Simulation summary

compound	space group	theory	unit cell volume (Z = 4) [Å³]	volume per atom [Å³]
TiNaKO3	Cmcm, orthorhombic	r²SCAN+rVV10	340.8	14.20